DFT results

* palmierite-type Ba3Nb2O8: r²SCAN volume of the unit cell (hexagonal axes, Z = 3) 679.8 Å³
* BSiSbN4 (R3): HSE volume of the unit cell (hexagonal axes) 303.8 Å³, number of atoms in the cell 21, volume per atom 14.47 Å³
* tellurium (Pm-3m, #221): CHGNet 0.3.0 (machine-learned potential) volume of the conventional unit cell 32.56 Å³, number of atoms in the cell 1, volume per atom 32.56 Å³
* Y2CdZnAs2O2 (P-4m2): r²SCAN+D3(BJ)-ATM cell volume 143.1 Å³, number of formula units Z 1, volume per atom 17.89 Å³
* CdHg4S2Se3 (Imm2, #44): mBEEF cell volume V 563.1 Å³, number of formula units Z 2
* AuCuIn2S4 (I-4, #82): r²SCAN volume of the unit cell (16 atoms) 361.9 Å³
* KZn2BSe3Cl2 (R32): r²SCAN unit cell volume (hexagonal axes, Z = 3) 715.4 Å³
* NaSc2AgO4 (C2/m, #12): MACE-MPA-0+D3(BJ) (machine-learned potential) unit cell volume (16 atoms) 195.8 Å³